Calculated properties

[r2SCAN] MgCa2S3 (P-3m1): volume of the unit cell (6 atoms) = 126.7 Å³
[MS1] AlGaP2 (Pmc2_1): cell volume (8 atoms) = 164.6 Å³
[r2SCAN+rVV10] Sr(H2PO4)2·H2O (P-1): unit cell volume (Z = 2) = 387.4 Å³
[r2SCAN] NiCr4Ta5 (P4/mmm): volume of the conventional unit cell = 145.8 Å³, number of atoms in the cell = 10
[r2SCAN] double antiperovskite Li6OSI2: volume of the conventional unit cell = 684.3 Å³, number of formula units Z = 4
[rev-vdW-DF2] PbGe3Se4 (Pm): unit cell volume = 199.0 Å³, number of atoms in the cell = 8, volume per atom = 24.88 Å³
[PBEsol] CdZn7S8 (P3m1): unit cell volume = 317.6 Å³, number of atoms in the cell = 16
[PBEsol+U] MgS (F-43m): unit cell volume = 180.2 Å³, number of formula units Z = 4
[PBEsol] AuMgNa4 (I422): cell volume = 332.0 Å³, number of formula units Z = 2
[r2SCAN] Ra2Sc2O5 (P4/mmm): volume of the unit cell (9 atoms) = 147.9 Å³, volume per atom = 16.43 Å³
[r2SCAN] InAl5P2As3Sb (P1): unit cell volume = 286.5 Å³, number of formula units Z = 1
[PET-OMat-S (machine-learned potential)] CoNi2Ag (R-3m): unit cell volume (hexagonal axes, Z = 3) = 151.3 Å³, volume per atom = 12.61 Å³
[LDA] B2 ScCu (Pm-3m): cell volume (2 atoms) = 31.99 Å³
[r2SCAN+rVV10] ZnMgTm (P-62m): unit cell volume = 192.6 Å³, number of atoms in the cell = 9, volume per atom = 21.40 Å³
[AM05] YGaCO (P63mc): conventional cell volume (Z = 2) = 108.0 Å³
[r2SCAN+rVV10] GaIn5P4Sb2 (C222): volume of the conventional unit cell = 653.9 Å³, number of formula units Z = 2
[LDA] CrWSi4 (Cmmm): unit cell volume (Z = 2) = 149.5 Å³
[r2SCAN] Ir4Pd2P3 (I4/mmm): unit-cell volume (18 atoms) = 262.4 Å³, volume per atom = 14.58 Å³
[r2SCAN+rVV10] CsAg2BiS3 (P21/c): cell volume = 733.0 Å³, number of formula units Z = 4
[Stillinger-Weber (force field)] Zn8SeTe7 (P-42m): unit cell volume = 441.9 Å³, number of formula units Z = 1
[PET-MAD-S 1.6 (machine-learned potential)] K2Li4BiSb (Pmm2): cell volume (Z = 1) = 223.9 Å³
[MACE-MPA-0+D3(BJ) (machine-learned potential)] SnMgO2 (Amm2): volume of the conventional unit cell = 108.3 Å³, number of formula units Z = 2
[r2SCAN] Nb3Cr3N (Fd-3m): volume of the conventional unit cell (112 atoms) = 1505 Å³
[r2SCAN] Ag2ScRuO5 (P-1): conventional cell volume = 469.1 Å³, number of atoms in the cell = 36, volume per atom = 13.03 Å³
[PET-OMat-S (machine-learned potential)] Sn2Si3Ge5 (C2): unit-cell volume (20 atoms) = 494.5 Å³
[r2SCAN+rVV10] MoY2Te3O12 (Pnma): cell volume V = 1000 Å³, number of atoms in the cell = 72, volume per atom = 13.89 Å³
[CHGNet 0.3.0 (machine-learned potential)] TiTaO4 (Cmmm): unit cell volume = 137.8 Å³, number of atoms in the cell = 12, volume per atom = 11.48 Å³
[PET-OMat-S (machine-learned potential)] C15 Al2Sc: unit cell volume (Z = 8) = 436.9 Å³
[r2SCAN] In3Te2 (R-3m): unit cell volume (hexagonal axes) = 465.6 Å³, number of formula units Z = 3
[r2SCAN] Pt5Zn2AlSi7 (R3m): cell volume (hexagonal axes) = 726.7 Å³, number of formula units Z = 3, volume per atom = 16.15 Å³
[r2SCAN] Mg15Si (P-6m2): unit-cell volume = 348.5 Å³, number of formula units Z = 1, volume per atom = 21.78 Å³
[r2SCAN] W14TaHf (Cmmm): unit cell volume = 519.7 Å³, number of formula units Z = 2, volume per atom = 16.24 Å³